Mn3O4 in Pbcm
functional: r2SCAN+U
elastic constant C$_{44}$: 89.5 GPa
elastic constant C$_{55}$: 28.8 GPa
elastic constant C$_{66}$: 61.0 GPa

GdK$_2$RbF$_6$ in C2/m, No. 12
functional: r2SCAN shifted to the HSE06 gap
lowest photon energy with direct absorption coefficient α$_{dir}$ ≥ 1 μm⁻¹: 8.17 eV
computed optical absorption onset relative to E$_g$: 0.32 eV
lowest photon energy with direct absorption coefficient α$_{dir}$ ≥ 10 μm⁻¹: 9.14 eV
direct optical absorption coefficient α at λ = 589 nm: 0.00 per μm
photovoltaic efficiency limit of a 0.5 μm film from direct optical transitions: 0.0 %

C$_8$H$_9$IO$_2$ in Cmc2$_1$, No. 36
functional: r2SCAN+rVV10
elastic constant C$_{11}$: 16.9 GPa
elastic constant C$_{12}$: 8.5 GPa
elastic constant C$_{13}$: 7.6 GPa
elastic constant C$_{22}$: 15.7 GPa
elastic constant C$_{23}$: 9.9 GPa
elastic constant C$_{33}$: 16.0 GPa

Heusler AlVFe$_2$
functional: r2SCAN meta-GGA
incompressibility: 239 GPa